Calculated properties

When CdZnSeS (R3m) is calculated with DFT (r2SCAN), the constant-volume heat capacity at 50 K is 34.4 J/(mol K), the constant-volume heat capacity at 100 K is 64.8 J/(mol K), the constant-volume heat capacity at 200 K is 87.6 J/(mol K), the constant-volume heat capacity at 298 K is 94.0 J/(mol K), the constant-volume heat capacity at 600 K is 98.4 J/(mol K) and the constant-volume heat capacity at 1000 K is 99.2 J/(mol K).
We ran DFT (r2SCAN) on Sr3Be2O5 (P21/c) and found that its constant-volume heat capacity at 50 K is 38 J/(mol K), its constant-volume heat capacity at 100 K is 90 J/(mol K), its constant-volume heat capacity at 200 K is 152 J/(mol K), its constant-volume heat capacity at 298 K is 185 J/(mol K), its constant-volume heat capacity at 600 K is 226 J/(mol K) and its constant-volume heat capacity at 1000 K is 240 J/(mol K).
We ran DFT (r2SCAN) on SnB4S7 (Pmn2_1) and found that its constant-volume heat capacity at 50 K is 31 J/(mol K), its constant-volume heat capacity at 100 K is 86 J/(mol K), its constant-volume heat capacity at 200 K is 172 J/(mol K), its constant-volume heat capacity at 298 K is 221 J/(mol K), its constant-volume heat capacity at 600 K is 274 J/(mol K) and its constant-volume heat capacity at 1000 K is 289 J/(mol K).
When half-Heusler NiZnSb is calculated with DFT (r2SCAN), the constant-volume heat capacity at 50 K is 24.3 J/(mol K), the constant-volume heat capacity at 100 K is 51.6 J/(mol K), the constant-volume heat capacity at 200 K is 67.5 J/(mol K), the constant-volume heat capacity at 298 K is 71.4 J/(mol K), the constant-volume heat capacity at 600 K is 74.1 J/(mol K) and the constant-volume heat capacity at 1000 K is 74.4 J/(mol K).
When Mg4Te3Se (P-4m2) is calculated with r2SCAN+rVV10, the constant-volume heat capacity at 50 K is 70.4 J/(mol K), the constant-volume heat capacity at 100 K is 124.8 J/(mol K), the constant-volume heat capacity at 200 K is 172.0 J/(mol K), the constant-volume heat capacity at 298 K is 186.4 J/(mol K), the constant-volume heat capacity at 600 K is 196.0 J/(mol K) and the constant-volume heat capacity at 1000 K is 198.4 J/(mol K).
We ran r2SCAN+U on AgNiPd2O6 (C2/m) and found that its constant-volume heat capacity at 50 K is 32 J/(mol K), its constant-volume heat capacity at 100 K is 71 J/(mol K), its constant-volume heat capacity at 200 K is 145 J/(mol K), its constant-volume heat capacity at 298 K is 188 J/(mol K), its constant-volume heat capacity at 600 K is 231 J/(mol K) and its constant-volume heat capacity at 1000 K is 243 J/(mol K).
We ran DFT (r2SCAN) on Li3BP2O8 (P-1) and found that its constant-volume heat capacity at 50 K is 20 J/(mol K), its constant-volume heat capacity at 100 K is 67 J/(mol K), its constant-volume heat capacity at 200 K is 154 J/(mol K), its constant-volume heat capacity at 298 K is 211 J/(mol K), its constant-volume heat capacity at 600 K is 294 J/(mol K) and its constant-volume heat capacity at 1000 K is 326 J/(mol K).
When NiPtO4 (Cmmm) is calculated with r2SCAN+U, the constant-volume heat capacity at 50 K is 12.0 J/(mol K), the constant-volume heat capacity at 100 K is 40.2 J/(mol K), the constant-volume heat capacity at 200 K is 83.4 J/(mol K), the constant-volume heat capacity at 298 K is 108.6 J/(mol K), the constant-volume heat capacity at 600 K is 136.8 J/(mol K) and the constant-volume heat capacity at 1000 K is 144.6 J/(mol K).
We ran DFT (r2SCAN) on Zn4Se3S (R3m) and found that its constant-volume heat capacity at 50 K is 60.8 J/(mol K), its constant-volume heat capacity at 100 K is 124.8 J/(mol K), its constant-volume heat capacity at 200 K is 173.6 J/(mol K), its constant-volume heat capacity at 298 K is 187.2 J/(mol K), its constant-volume heat capacity at 600 K is 196.0 J/(mol K) and its constant-volume heat capacity at 1000 K is 198.4 J/(mol K).
When GeP2S6 (R3) is calculated with r2SCAN+rVV10, the constant-volume heat capacity at 50 K is 40.5 J/(mol K), the constant-volume heat capacity at 100 K is 99.9 J/(mol K), the constant-volume heat capacity at 200 K is 162.9 J/(mol K), the constant-volume heat capacity at 298 K is 189.9 J/(mol K), the constant-volume heat capacity at 600 K is 214.2 J/(mol K) and the constant-volume heat capacity at 1000 K is 220.5 J/(mol K).
When K2SiAs2 (Ibam) is calculated with r2SCAN+rVV10, the constant-volume heat capacity at 50 K is 47.5 J/(mol K), the constant-volume heat capacity at 100 K is 82.5 J/(mol K), the constant-volume heat capacity at 200 K is 108.0 J/(mol K), the constant-volume heat capacity at 298 K is 116.0 J/(mol K), the constant-volume heat capacity at 600 K is 122.5 J/(mol K) and the constant-volume heat capacity at 1000 K is 124.0 J/(mol K).
We ran DFT (r2SCAN) on In2Si2O7 (C2/m) and found that its constant-volume heat capacity at 50 K is 26 J/(mol K), its constant-volume heat capacity at 100 K is 74 J/(mol K), its constant-volume heat capacity at 200 K is 143 J/(mol K), its constant-volume heat capacity at 298 K is 186 J/(mol K), its constant-volume heat capacity at 600 K is 242 J/(mol K) and its constant-volume heat capacity at 1000 K is 261 J/(mol K).
We ran DFT (r2SCAN) on c-Zr3N4 (I-43d) and found that its constant-volume heat capacity at 50 K is 14.0 J/(mol K), its constant-volume heat capacity at 100 K is 46.9 J/(mol K), its constant-volume heat capacity at 200 K is 101.5 J/(mol K), its constant-volume heat capacity at 298 K is 131.6 J/(mol K), its constant-volume heat capacity at 600 K is 161.7 J/(mol K) and its constant-volume heat capacity at 1000 K is 169.4 J/(mol K).
We ran DFT (r2SCAN) on Nb2RuB2 (P4/mnc) and found that its constant-volume heat capacity at 50 K is 12.0 J/(mol K), its constant-volume heat capacity at 100 K is 43.0 J/(mol K), its constant-volume heat capacity at 200 K is 80.5 J/(mol K), its constant-volume heat capacity at 298 K is 99.0 J/(mol K), its constant-volume heat capacity at 600 K is 117.0 J/(mol K) and its constant-volume heat capacity at 1000 K is 122.0 J/(mol K).
We ran DFT (r2SCAN) on LaCuOSe (P4/nmm) and found that its constant-volume heat capacity at 50 K is 34.8 J/(mol K), its constant-volume heat capacity at 100 K is 62.4 J/(mol K), its constant-volume heat capacity at 200 K is 84.0 J/(mol K), its constant-volume heat capacity at 298 K is 91.6 J/(mol K), its constant-volume heat capacity at 600 K is 97.6 J/(mol K) and its constant-volume heat capacity at 1000 K is 98.8 J/(mol K).
When Mg2Rh5GaB2 (P4/mbm) is calculated with DFT (r2SCAN), the constant-volume heat capacity at 50 K is 39 J/(mol K), the constant-volume heat capacity at 100 K is 115 J/(mol K), the constant-volume heat capacity at 200 K is 189 J/(mol K), the constant-volume heat capacity at 298 K is 217 J/(mol K), the constant-volume heat capacity at 600 K is 240 J/(mol K) and the constant-volume heat capacity at 1000 K is 246 J/(mol K).
We ran r2SCAN+U on perovskite ErCrO3 and found that its constant-volume heat capacity at 50 K is 13.0 J/(mol K), its constant-volume heat capacity at 100 K is 34.5 J/(mol K), its constant-volume heat capacity at 200 K is 73.0 J/(mol K), its constant-volume heat capacity at 298 K is 94.0 J/(mol K), its constant-volume heat capacity at 600 K is 115.5 J/(mol K) and its constant-volume heat capacity at 1000 K is 121.0 J/(mol K).
We ran r2SCAN+rVV10 on YAgTe2 (P3m1) and found that its constant-volume heat capacity at 50 K is 53.6 J/(mol K), its constant-volume heat capacity at 100 K is 82.0 J/(mol K), its constant-volume heat capacity at 200 K is 94.8 J/(mol K), its constant-volume heat capacity at 298 K is 97.6 J/(mol K), its constant-volume heat capacity at 600 K is 99.2 J/(mol K) and its constant-volume heat capacity at 1000 K is 99.6 J/(mol K).
Experimentally, TeO2 (P41212) has a heat capacity of 63.9 J/(mol K) (298 K). When TeO2 (C2/c) is calculated with r2SCAN+rVV10, the constant-volume heat capacity at 50 K is 13.5 J/(mol K), the constant-volume heat capacity at 100 K is 27.0 J/(mol K), the constant-volume heat capacity at 200 K is 45.9 J/(mol K), the constant-volume heat capacity at 298 K is 57.0 J/(mol K), the constant-volume heat capacity at 600 K is 69.3 J/(mol K) and the constant-volume heat capacity at 1000 K is 72.6 J/(mol K).
We ran DFT (r2SCAN) on Ag2HgSiS4 (Pmn2_1) and found that its constant-volume heat capacity at 50 K is 72.0 J/(mol K), its constant-volume heat capacity at 100 K is 116.0 J/(mol K), its constant-volume heat capacity at 200 K is 161.6 J/(mol K), its constant-volume heat capacity at 298 K is 179.2 J/(mol K), its constant-volume heat capacity at 600 K is 193.6 J/(mol K) and its constant-volume heat capacity at 1000 K is 197.6 J/(mol K).
When BaMg2P2 (P-3m1) is calculated with r2SCAN+rVV10, the constant-volume heat capacity at 50 K is 25.5 J/(mol K), the constant-volume heat capacity at 100 K is 64.0 J/(mol K), the constant-volume heat capacity at 200 K is 102.0 J/(mol K), the constant-volume heat capacity at 298 K is 113.5 J/(mol K), the constant-volume heat capacity at 600 K is 121.5 J/(mol K) and the constant-volume heat capacity at 1000 K is 123.5 J/(mol K).
When UO2(O2)·4H2O (C2/c) is calculated with r2SCAN+rVV10, the constant-volume heat capacity at 50 K is 41 J/(mol K), the constant-volume heat capacity at 100 K is 97 J/(mol K), the constant-volume heat capacity at 200 K is 172 J/(mol K), the constant-volume heat capacity at 298 K is 221 J/(mol K), the constant-volume heat capacity at 600 K is 299 J/(mol K) and the constant-volume heat capacity at 1000 K is 343 J/(mol K).
When Zr6O (P-31m) is calculated with DFT (r2SCAN), the constant-volume heat capacity at 50 K is 45.5 J/(mol K), the constant-volume heat capacity at 100 K is 105.7 J/(mol K), the constant-volume heat capacity at 200 K is 148.4 J/(mol K), the constant-volume heat capacity at 298 K is 161.7 J/(mol K), the constant-volume heat capacity at 600 K is 170.8 J/(mol K) and the constant-volume heat capacity at 1000 K is 173.6 J/(mol K).
When SbSeI (Pnma) is calculated with r2SCAN+rVV10, the constant-volume heat capacity at 50 K is 40.2 J/(mol K), the constant-volume heat capacity at 100 K is 60.6 J/(mol K), the constant-volume heat capacity at 200 K is 70.5 J/(mol K), the constant-volume heat capacity at 298 K is 72.9 J/(mol K), the constant-volume heat capacity at 600 K is 74.4 J/(mol K) and the constant-volume heat capacity at 1000 K is 74.7 J/(mol K).
We ran DFT (r2SCAN) on KCuZrS3 (Cmcm) and found that its constant-volume heat capacity at 50 K is 40.2 J/(mol K), its constant-volume heat capacity at 100 K is 86.4 J/(mol K), its constant-volume heat capacity at 200 K is 126.0 J/(mol K), its constant-volume heat capacity at 298 K is 138.0 J/(mol K), its constant-volume heat capacity at 600 K is 146.4 J/(mol K) and its constant-volume heat capacity at 1000 K is 148.8 J/(mol K).
We ran r2SCAN+rVV10 on Bi6MnSe10 (R-3m) and found that its constant-volume heat capacity at 50 K is 216 J/(mol K), its constant-volume heat capacity at 100 K is 345 J/(mol K), its constant-volume heat capacity at 200 K is 401 J/(mol K), its constant-volume heat capacity at 298 K is 413 J/(mol K), its constant-volume heat capacity at 600 K is 422 J/(mol K) and its constant-volume heat capacity at 1000 K is 423 J/(mol K).
We ran DFT (r2SCAN) on Y2AgZnAs2O2 (P-4m2) and found that its constant-volume heat capacity at 50 K is 59.2 J/(mol K), its constant-volume heat capacity at 100 K is 113.6 J/(mol K), its constant-volume heat capacity at 200 K is 160.8 J/(mol K), its constant-volume heat capacity at 298 K is 178.4 J/(mol K), its constant-volume heat capacity at 600 K is 193.6 J/(mol K) and its constant-volume heat capacity at 1000 K is 197.6 J/(mol K).
When NaGeTaO5 (C2/c) is calculated with DFT (r2SCAN), the constant-volume heat capacity at 50 K is 28.8 J/(mol K), the constant-volume heat capacity at 100 K is 69.6 J/(mol K), the constant-volume heat capacity at 200 K is 122.4 J/(mol K), the constant-volume heat capacity at 298 K is 150.4 J/(mol K), the constant-volume heat capacity at 600 K is 183.2 J/(mol K) and the constant-volume heat capacity at 1000 K is 192.8 J/(mol K).
We ran r2SCAN+rVV10 on Cs3Er2I9 (P6_3/mmc) and found that its constant-volume heat capacity at 50 K is 255 J/(mol K), its constant-volume heat capacity at 100 K is 316 J/(mol K), its constant-volume heat capacity at 200 K is 340 J/(mol K), its constant-volume heat capacity at 298 K is 344 J/(mol K), its constant-volume heat capacity at 600 K is 349 J/(mol K) and its constant-volume heat capacity at 1000 K is 349 J/(mol K).
We ran r2SCAN+U on KBaMnO4 (Pnma) and found that its constant-volume heat capacity at 50 K is 43.4 J/(mol K), its constant-volume heat capacity at 100 K is 85.4 J/(mol K), its constant-volume heat capacity at 200 K is 123.2 J/(mol K), its constant-volume heat capacity at 298 K is 141.4 J/(mol K), its constant-volume heat capacity at 600 K is 163.1 J/(mol K) and its constant-volume heat capacity at 1000 K is 170.1 J/(mol K).
When KNa3WO5 (C2/m) is calculated with DFT (r2SCAN), the constant-volume heat capacity at 50 K is 41 J/(mol K), the constant-volume heat capacity at 100 K is 100 J/(mol K), the constant-volume heat capacity at 200 K is 168 J/(mol K), the constant-volume heat capacity at 298 K is 201 J/(mol K), the constant-volume heat capacity at 600 K is 234 J/(mol K) and the constant-volume heat capacity at 1000 K is 244 J/(mol K).
When Ra3TiS5 (I4/mcm) is calculated with r2SCAN+rVV10, the constant-volume heat capacity at 50 K is 92.7 J/(mol K), the constant-volume heat capacity at 100 K is 152.1 J/(mol K), the constant-volume heat capacity at 200 K is 193.5 J/(mol K), the constant-volume heat capacity at 298 K is 207.9 J/(mol K), the constant-volume heat capacity at 600 K is 219.6 J/(mol K) and the constant-volume heat capacity at 1000 K is 223.2 J/(mol K).